DFT results

When H₅NCl₂ (Imm2, orthorhombic) is calculated with PET-MAD-S 1.6+D3(BJ) (machine-learned potential), the formation energy from the elements is -0.65 eV/atom.
When Fe₂Ca₂Ge₂C (C2/m, monoclinic) is calculated with r2SCAN, the B/G is 1.40, the longitudinal acoustic velocity is 5.49 km s⁻¹, the transverse elastic wave velocity vt is 3.32 km s⁻¹, the average speed of sound is 3.67 km s⁻¹, the Debye characteristic temperature is 423 K and the κ_min is 1.0 W/(m·K).
We ran r2SCAN on W₂GaLiO₈ (P2/c, monoclinic) and found that its electron Fröhlich parameter αe is 5.40, its electron-polaron binding energy Eb is 435 meV and its mean LO phonon frequency ωLO is 75 meV.
When V₅Ti₃MgO₁₆ (P1, triclinic) is calculated with r²SCAN+U, the Curie point Tc is 68 K, the MFA critical temperature Tc is 180 K, the Weiss constant θ is 146 K, the magnon bandwidth is 138 meV, the stiffness constant D in the magnon dispersion E = Dq² is 53 meV Å² and the exchange stiffness constant Aex is 0.54 pJ/m.